Calculated properties

* KRbAsOF5 in Imm2, #44: DFT (PBEsol) me* 0.86 m0
* Mn-Ni-Al compound Mn3Ni4Al in Im-3m, #229: r2SCAN meta-GGA calculated density 7.20 g/cm³, formation energy with respect to competing phases 26 meV/atom, E_coh 4.36 eV/atom, N(EF) 0.56 per eV per atom
* α-iron(III) oxide in R-3c, #167, under an applied pressure of 5 GPa: DFT (PBEsol) theoretical band gap 0.00 eV [experiment: Fe2O3 (hematite, R-3c) at ambient pressure: band gap = 2.2 eV]
* Hf-Mn compound HfMn in Pm-3m, #221: r2SCAN meta-GGA free-carrier plasma frequency 6.26 eV, root mean square (RMS) electron velocity on the Fermi surface 4.01 ×10⁵ m/s, ρλ 5.80 ×10⁻¹⁶ Ω m², spin polarization of the current 8 %
* Sr7GeN6 in Pbcn, #60, interstitial H atom, assuming phase equilibrium with the bulk decomposition products: r²SCAN with HSE06 band edges formation energy in the +1 charge state with the Fermi level at the valence band maximum -1.21 eV, formation energy in the -1 charge state with the Fermi level at the valence band maximum 2.85 eV
* BeO (beryllia) in P42/mnm, #136, +2% strain applied along the [110] axis: r2SCAN meta-GGA (remark: without LO-TO splitting) maximum zone-center phonon frequency (no LO-TO splitting) 992 cm-1 [experiment: unstrained BeO (bromellite, P63mc): highest zone-centre phonon = 1097 cm⁻¹ (Raman)]
* LaPt2B (lanthanum platinum boride) in P6222, #180: r²SCAN with spin–orbit coupling (remark: The undoped crystal's own electrons and holes change the coefficient by 10 μV/K or more up to 10²¹ per cm³ at 300 K, up to 10²¹ at 600 K and up to 10²¹ at 900 K, and the second set's often at heavier doping and lower temperature too. Those values, of which some even have their sign reversed, hang on the overlap, and on giving electrons and holes the same relaxation time. r2SCAN can close a real gap. HSE06 gives these bands no gap) thermopower of the undoped material at 300 K assuming DOS-proportional scattering 4 μV K⁻¹, thermopower of the undoped material at 600 K assuming DOS-proportional scattering 4 μV K⁻¹, thermopower of the undoped material at 900 K assuming DOS-proportional scattering 4 μV K⁻¹
* ZrMo2O8 (zirconium molybdate) in C2/m, #12, substitutional N on the O site, 4i Wyckoff site with reduced coordinates (0.39, 0, 0.63): r²SCAN+rVV10 with HSE06 band edges (remark: further charges may be stable) PL FWHM (300 K, electron capture, initial charge 0) 0.77 eV
* BiMgFeO5 in P21/c: r²SCAN+U energy offset ΔE to the next same-spin valence band 0.00 eV
* Th2AgZnSi2 (thorium silver zinc silicide) in P-6m2, #187, neutral Zn vacancy, in the zinc-rich limit: r²SCAN+rVV10 defect formation enthalpy ΔHf 1.46 eV
* ZrTa2Rh9 in P-3m1, +2% uniaxial strain along [11-20]: vdW-DF3-opt2 density of states within about 0.4 eV of the Fermi energy 0.718 states/eV per atom
* Al5P2As3 in I-4m2, +1% biaxial strain in the (110) plane: GFN1-xTB (tight binding) mean atomic volume 21.7 Å³/atom
* Mg4VO5 in R-3m: r²SCAN+U magnetic moment 0.00 μB per atom
* Al2O3 with a Sn3Tl overlayer: r2SCAN meta-GGA (remark: a learned potential made the glass; this method failed a lab check: effective work function on HfO₂) effective workfunction Φ_eff 4.195 eV
* Sb/diamond(110) stack: r²SCAN with HSE06 band edges (remark: this method failed its lab check) n-type barrier height 4.32 eV, p-type barrier height 0.98 eV
* cubic Laves phase YCo2 in Fd-3m, #227: r2SCAN meta-GGA calculated density 7.44 g/cm³
* Ba3Rh4Sb4 (barium rhodium antimonide) in Immm, #71: r²SCAN+rVV10 calculated density 7.65 g/cm³
* La3Pd4Cu4 in Immm, +1% uniaxial strain along [100]: r2SCAN meta-GGA lattice parameter along the a axis 4.290 Å, lattice parameter b 7.010 Å, c-axis lattice parameter 14.29 Å, calculated density 8.477 g/cm³, mean nearest-neighbour (NN) spacing 2.703 Å, minimum distance from La to its nearest neighbors 3.023 Å
* Rb2Tl2PoO6 in C2/m, #12: HSE06 hybrid DFT theoretical band gap 2.61 eV
* Cs2SnF6 (cesium hexafluorostannate) in Fm-3m, #225: DFT (PBEsol) Hill shear modulus 5.61 GPa, Young's modulus (Voigt–Reuss–Hill average) 14.86 GPa, elastic stiffness c11 21.74 GPa, elastic stiffness c12 10.20 GPa
* K2LiAlP2 in Ibam, Tm on Li's site: r²SCAN with HSE06 band edges no-phonon line energy for hole trapping by the defect in charge state +1 1.62 eV, relaxation energy E_rel (hole capture, initial charge +1) 0.18 eV, peak emission energy Eem for hole capture at charge +1 (if radiative) 1.44 eV, 300 K emission peak width (FWHM) for capture of a VBM hole by the +1 charge state 0.23 eV
* K3Pb2NpTe6 (potassium lead neptunium telluride) in C2/m, #12: r²SCAN+rVV10 electronic density of states N(EF) with SO coupling 0.44 per eV per atom
* calcium magnesium metasilicate diopside, interstitial H atom, in the growth environment that most promotes this defect: r²SCAN with HSE06 band edges formation energy with the Fermi level at midgap 1.47 eV
* Rh2O3(II)-type gallium(III) oxide: r²SCAN shifted to the HSE06 gap static refractive index n(0) 1.96, high-frequency dielectric constant 3.85, real refractive index (589 nm) 1.99, long-wavelength birefringence 0.011, birefringence at a wavelength of 589 nm 0.011, V-number 44 [experiment: Ga2O3 (C2/m): refractive index = 1.92 (at 589 nm); Ga2O3 (β, C2/m): electronic permittivity = 3.6]
* Fe-Co-Ni-Pt compound FeCo2Ni2Pt in Cm, #8: r2SCAN meta-GGA density of states within about 0.4 eV of the Fermi energy 0.783 states/eV per atom, spin polarization near the Fermi level -62.87 %, largest on-site spin moment 3.126 μ_B
* La-Mg-Pd-Au compound La2Mg4PdAu in Amm2, #38: r2SCAN meta-GGA free-carrier plasma frequency 3.17 eV, root mean square (RMS) electron velocity on the Fermi surface 4.39 ×10⁵ m/s, ρλ 22.9 ×10⁻¹⁶ Ω m², minimum plasma energy ħω_p 2.67 eV, highest plasma frequency ωp in any direction 3.98 eV, electrical resistivity times electron mean free path (ρ·λ) for transport along the best axis 15.3 ×10⁻¹⁶ Ω m²
* MgCu2P2 (magnesium copper phosphide) in P-3m1, #164: r2SCAN meta-GGA formation energy from the elements -0.27 eV/atom
* beta-uranium sesquinitride: DFT-LDA formation energy from the elements -1.57 eV/atom [experiment: U2N3 (Ia-3): formation enthalpy = -169 kcal/mol (298 K)]
* K2MnAuS4 (potassium manganese gold sulfide) in Fddd, #70: HSE06 hybrid DFT theoretical direct band gap 0.18 eV
* R-3m Ba3As2O8(0001) on Pm-3m SrZrO3(100): r²SCAN+rVV10 interfacial work of separation 0.88 J m-2, shortest nearest-neighbour distance across the interface 2.23 Å, dipole-induced potential shift at the interface -1.86 eV
* K4Na2PSb in P-6m2, #187: PET-OMat-S (machine-learned potential) lowest zone-center optical phonon frequency (negative if imaginary) 52.22 cm-1
* FrAgSnCl4F2 in C2, #5: r2SCAN meta-GGA me* 0.72 m0